## C<sub>11</sub>H<sub>11</sub>FN<sub>2</sub>O in P2<sub>1</sub>
r²SCAN+rVV10 results
computed least direct gap: 4.18 eV

## C14H20N2O3S in P-1
r²SCAN+rVV10 results
electron mass (at 10° from [110]): 18 m_e
electron mass (at 12° from [1−1−1]): 33 m_e

## Ca2Ni3RhSn4 in P-4m2
r2SCAN results
nearest neighbours (Ni–Sn): 2.51 Å
nearest neighbours (Rh–Sn): 2.59 Å
nearest neighbours (Ca–Sn): 3.30 Å

## ScTiAs<sub>2</sub> in R-3m
r²SCAN with spin–orbit coupling results
orbital moments (spins along c, Ti): -0.004 μB
orbital moments (spins along a, Ti): -0.005 μB

## TiCo<sub>6</sub>Sn<sub>6</sub> in P6/mmm
r2SCAN results
field gradient Vzz (Ti): -0.18 ×10²¹ V/m²
field gradient's asymmetry (Ti): 0.00
quadrupole coupling size (Ti): 1.08 MHz
highest NQR line (Ti): 0.231 MHz
field gradient Vzz (Co): 5.65 ×10²¹ V/m²
field gradient's asymmetry (Co): 0.58

## orthorhombic perovskite CuSeO<sub>3</sub>(001) surface, outermost layer O, subsurface 2 O, from the bulk band edges
r2SCAN results
surface ionization energy: 6.1 eV

## Mg<sub>2</sub>Sc<sub>2</sub>SbN<sub>5</sub> in P-1
r²SCAN+rVV10 results
shear modulus: 147 GPa
Young's modulus: 350 GPa

## Sc2O2ClBr in P4mm
PBEsol results
shear modulus (Hill average): 20.42 GPa
Young's modulus (Hill average): 50.65 GPa
elastic constant C11: 169.3 GPa
elastic constant C12: 43.65 GPa
elastic constant C13: 7.31 GPa

## Y<sub>3</sub>PtGa<sub>3</sub>Ge<sub>2</sub> in P-62m
r2SCAN results
field gradient Vzz (Ge): -13.0 ×10²¹ V/m²
field gradient's asymmetry (Ge): 0.00
quadrupole coupling size (Ge): 61.5 MHz
highest NQR line (Ge): 10.2 MHz

## La<sub>2</sub>Ir<sub>5</sub>B<sub>2</sub> in R-3m
r2SCAN results
electrons per atom (filled shells, La 5d): 2.2
band centre from the Fermi level (filled shells, La 5d): -2.97 eV
electrons per atom (filled shells, La 4f): 0.3
band centre from the Fermi level (filled shells, La 4f): -1.97 eV
electrons per atom (filled shells, Ir 5d): 7.9
band centre from the Fermi level (filled shells, Ir 5d): -3.02 eV

## Ba<sub>3</sub>SrPt<sub>2</sub>I<sub>2</sub> in Pm
WC results
remark: doubtful: it includes the strain energy of another functional's geometry
energy of mixing from Sr2PtI and Ba2PtI in the P21/m structure: -3.215 meV/atom

## ZrAgZn<sub>11</sub> in C2/m
r2SCAN results
interband ε2 (3 eV): 27
interband ε2 (5 eV): 5.2

## Pb<sub>5</sub>Se<sub>4</sub>Te in R-3m
PBEsol results
lowest optical phonon at the zone centre (negative if imaginary): 32.19 cm⁻¹

## amorphous Hf44Y35Ti21 oxide
r²SCAN+rVV10 results
remark: a learned potential made the glass
electronic dielectric constant: 4.44
static dielectric constant: 21.8

## HoPtAl in Pnma
r2SCAN results
superconducting temperature at other mu star without 4f moments (0.10): 0.29 K
superconducting temperature at other mu star without 4f moments (0.16): 0.00 K

## MgGeSiO5 in C2/c
r2SCAN results
density: 4.00 g/cm³

## pyrochlore Pt<sub>2</sub>In<sub>2</sub>O<sub>7</sub>, hole-type charge carriers
r²SCAN with spin–orbit coupling results
highest power factor over relaxation time (with a coefficient of at least 100 microvolt per K, 300 K): 5.7 ×10¹⁰ W/(m K² s)

## NbSbSe<sub>4</sub> in C2/m
HSE06 results
computed band gap with spin-orbit coupling: 0.00 eV

## ZnMnCl4 in P2/m
r²SCAN+U+rVV10 results
Curie Weiss temperature: -7.4 K

## Ti<sub>4</sub>ZnGeN<sub>2</sub> in P-6m2
r2SCAN results
electrons per atom (filled shells, Ge 4p): 2.9
band centre from the Fermi level (filled shells, Ge 4p): -3.70 eV
electrons per atom (filled shells, N 2p): 4.1
band centre from the Fermi level (filled shells, N 2p): -5.69 eV

## Sr4Al6O12Se in I-43m
r2SCAN results
energy above hull: 2 meV/atom
cohesive energy: 6.08 eV/atom
density: 3.21 g/cm³

## Zr<sub>6</sub>MnRu<sub>5</sub> in Immm
r2SCAN results
resistivity times mean free path along worst axis: 18.3 ×10⁻¹⁶ Ω m²

## As<sub>2</sub>Se<sub>3</sub> in P-3m1, isolated sheet, 3-layer
PET-MAD-S 1.6+D3(BJ) (machine-learned potential) results
cleavage energy: 0.4 J/m²

## SnC<sub>2</sub>N<sub>2</sub>S<sub>2</sub> in P-1
rev-vdW-DF2 results
hole mass (harmonic mean over directions): 0.736 m_e

## Cs<sub>2</sub>KMoBrF<sub>5</sub> in I4mm
CHGNet 0.3.0+D3(BJ) (machine-learned potential) results
lowest optical phonon at the zone centre (negative if imaginary): 34.20 cm⁻¹

## SrMgAu<sub>2</sub>Zn<sub>2</sub> in P-3m1
r2SCAN results
plasma frequency: 5.97 eV
rms Fermi velocity: 8.78 ×10⁵ m/s
resistivity times mean free path: 12.9 ×10⁻¹⁶ Ω m²
lowest plasma frequency: 3.85 eV
highest plasma frequency: 6.78 eV
resistivity times mean free path along best axis: 10.3 ×10⁻¹⁶ Ω m²

## SrCaCo(PO<sub>4</sub>)<sub>2</sub>(010) surface in P-1, outermost layer O, subsurface O (out of PO), a half layer of O, P (out of PO) and Co
r²SCAN+U results
moment within spheres of topmost atoms (Co): 2.50 μB

## LaAs<sub>3</sub>O<sub>9</sub> in Cmcm
r2SCAN results
electron effective mass: 0.42 electron masses

## CePdSb in P63/mmc
r2SCAN results
energy above hull: 0.0 meV/atom
cohesive energy: 4.73 eV/atom
density: 8.20 g/cm³
formation energy with spin-orbit coupling: -1.182 eV/atom

## C<sub>14</sub>H<sub>14</sub>Cl<sub>2</sub>CuN<sub>2</sub> in P-1
r²SCAN+rVV10 results
energy above hull: 206 meV/atom
cohesive energy: 4.87 eV/atom
density: 1.68 g/cm³

## MgCd<sub>2</sub>ZnSe<sub>4</sub> in I-4, at 300 kelvin
r²SCAN+rVV10 results
cubic forces at classical thermal displacements percent of harmonic: 23
four phonon percent of heat carrying phonons scattering: 17
tunnelling percent of conductivity: 2

## Hf3Se4Te2 in C2/m, sheet, 1 layer
r2SCAN results
remark: doubtful: it includes the strain energy of another functional's geometry
formation energy: -1.3 eV per atom